Calculated properties

r2SCAN+rVV10 run on Ni1 Sn1 Zr4 (I422, No. 97) finished: conventional cell volume = 246.5 Å³, number of formula units Z = 2
PBE run on B2 Zn1 Zr2 (P-6m2, No. 187) finished: volume of the conventional unit cell = 72.05 Å³, number of formula units Z = 1
PBEsol run on rubidium hyperoxide (C2/c, No. 15) finished: volume of the conventional unit cell (Z = 4) = 221.6 Å³, volume per atom = 18.47 Å³
r2SCAN run on In1 Mg2 Zn1 (I4/mmm, No. 139) finished: volume of the unit cell (8 atoms) = 160.2 Å³, volume per atom = 20.03 Å³
SevenNet-0 (machine-learned potential) run on O4 Ru1 Ta1 (Pmmm, No. 47) finished: unit cell volume = 137.9 Å³, number of formula units Z = 2
OFR2 run on Al2 As3 In3 P2 (R3m, No. 160) finished: unit-cell volume (hexagonal axes) = 743.4 Å³, number of formula units Z = 3
MACE-MPA-0 (machine-learned potential) run on Ca2 Cu3 O6 Sr1 (Cmmm, No. 65) finished: volume of the unit cell = 301.6 Å³, number of atoms in the cell = 24
r2SCAN+rVV10 run on Sr2GaBi5 (I4mm) finished: cell volume = 495.5 Å³, number of formula units Z = 2, volume per atom = 30.97 Å³
PBE run on Ba1 La1 Ni2 O6 (P4/mmm, No. 123) finished: conventional cell volume = 117.3 Å³, number of atoms in the cell = 10
PET-MAD-S 1.6 (machine-learned potential) run on As1 Ca2 Cl1 (P4/mmm, No. 123) finished: unit cell volume (Z = 1) = 103.1 Å³
r2SCAN+rVV10 run on TmSc2In3Se6 (C2/m) finished: conventional cell volume = 617.3 Å³, number of atoms in the cell = 24
LDA run on Al2 Ga2 In1 N5 (Cm, No. 8) finished: volume of the unit cell = 229.2 Å³, number of atoms in the cell = 20